At the LDA level, BSb (P63mc) shows a unit cell volume (Z = 2) of 68.93 Å³. According to optB86b-vdW, MoTeS (P-3m1) has a unit cell volume of 130.6 Å³ and a number of formula units Z of 2. At the PBEsol level, KGaTe2 (I-42d) shows a unit cell volume of 563.3 Å³ and a number of formula units Z of 4. At the WC level, LaY2Cu (P4mm) shows a unit cell volume of 106.5 Å³ and a number of atoms in the cell of 4.